Computed values

Crystal  Symmetry  Theory  Remark  Result
calcium manganese copper oxide (Ca₃MnCuO₅)  Imm2  r²SCAN+rVV10  -  volume of the conventional unit cell 242.5 Å³; number of formula units Z 2
Ga3P2As  P3m1  DFT-LDA  -  volume of the conventional unit cell (Z = 1) 122.1 Å³; volume per atom 20.36 Å³
silver beryllium tin selenide (Ag₂BeSnSe₄)  I4̄2m  r²SCAN+rVV10  -  volume of the conventional unit cell (Z = 2) 385.3 Å³; volume per atom 24.08 Å³
Ag4CaCdN2I2  I4/mmm  GGA-PBE  -  volume of the conventional unit cell 410.7 Å³; number of formula units Z 2
CsPdBr3  P63/mmc  MACE-MPA-0 (machine-learned potential)  -  volume of the conventional unit cell 333.9 Å³; number of atoms in the cell 10
anatase TiO2  I41/amd  GGA-PBEsol  -  volume of the conventional unit cell 135.9 Å³; number of formula units Z 4
Ti-Ta compound TiTa₃  P4/mmm  r2SCAN meta-GGA  -  volume of the conventional unit cell (4 atoms) 71.24 Å³
2H-VTe₂  P6₃/mmc  r²SCAN+rVV10  -  volume of the conventional unit cell (Z = 2) 154.0 Å³
Sr-Mg-In-Zn compound SrMgInZn  R3m  BEEF-vdW  -  volume of the conventional unit cell (hexagonal axes, 12 atoms) 344.9 Å³
Ba1 Cl2 O2 Si1  P6₃/mmc  r²SCAN+rVV10  -  volume of the conventional unit cell 1104 Å³; number of atoms in the cell 48
C1 Cr2 N1  Ama2  PET-OMat-S (machine-learned potential)  -  volume of the conventional unit cell 264.6 Å³; number of formula units Z 8
n = 2 Ruddlesden–Popper Sr₃Ti₂O₇  -  vdW-DF2  -  volume of the conventional unit cell 330.0 Å³; number of formula units Z 2
Ag2BiO3  Pnn2  r²SCAN+rVV10  -  volume of the conventional unit cell 359.5 Å³; number of formula units Z 4
Ga2Al3P2As3  R3m  GGA-PBE  -  volume of the conventional unit cell (hexagonal axes) 674.8 Å³; number of formula units Z 3; volume per atom 22.49 Å³
As1 In4 Sb3  P4̄3m  GGA-PBEsol  -  volume of the conventional unit cell 263.7 Å³; number of formula units Z 1
barium cadmium arsenide (Ba₂CdAs₂)  Cmc2₁  HSE06+D3  -  volume of the conventional unit cell 615.8 Å³; number of atoms in the cell 20; volume per atom 30.79 Å³
platinum silicide (PtSi)  C2/m  HSE06 hybrid DFT  -  volume of the conventional unit cell (Z = 4) 127.8 Å³
ZrCoPt2  I4/mmm  EAM (force field)  -  volume of the conventional unit cell 125.9 Å³; number of atoms in the cell 8; volume per atom 15.74 Å³
SrRu2Pb2  I4/mmm  TM  -  volume of the conventional unit cell (10 atoms) 239.7 Å³
V4ZnC2P  P-6m2  r²SCAN+D3(BJ)-ATM  -  volume of the conventional unit cell 90.82 Å³; number of formula units Z 1
cobalt nickel silicide (CoNiSi)  P3m1  GGA-PBEsol  -  volume of the conventional unit cell 62.59 Å³; number of formula units Z 2; volume per atom 10.43 Å³
Cl1 F2 La2 Sb1  P4mm  SevenNet-0 (machine-learned potential)  doubtful: it relaxed to a cell whose proportions differ from the given one's by over 8%  volume of the conventional unit cell (6 atoms) 138.0 Å³
gallium tin sulfide (GaSnS₃)  P3̄1m  r²SCAN+rVV10  -  volume of the conventional unit cell 225.3 Å³; number of atoms in the cell 10; volume per atom 22.53 Å³
W-Re compound W₂Re  C2/m  r2SCAN meta-GGA  -  volume of the conventional unit cell 186.6 Å³; number of formula units Z 4
Ag2 S2 Se1 Si1  Cmc2₁  r²SCAN+rVV10  -  volume of the conventional unit cell 531.4 Å³; number of formula units Z 4
Sr2MgGe2O7  P-421m  HSE06 hybrid DFT  -  volume of the conventional unit cell (Z = 2) 357.4 Å³; volume per atom 14.89 Å³
beta-PbO  Pbcm  HSE06+D3  -  volume of the conventional unit cell 160.6 Å³; number of formula units Z 4
TaC  P63/mmc  DFT-LDA  -  volume of the conventional unit cell 50.57 Å³; number of formula units Z 2
V5AuC2  Immm  GFN1-xTB (tight binding)  -  volume of the conventional unit cell (Z = 2) 170.9 Å³
ordered Cd₀.₅Zn₀.₅S₀.₅Se₀.₅  P4̄m2  AM05  -  volume of the conventional unit cell (8 atoms) 193.5 Å³
scandium iridium arsenide (ScIrAs)  Pnma  r2SCAN meta-GGA  -  volume of the conventional unit cell (Z = 4) 197.2 Å³; volume per atom 16.43 Å³
Nb-Rh compound NbRh₃  Pm3̄m  revPBE+D3  -  volume of the conventional unit cell (4 atoms) 56.32 Å³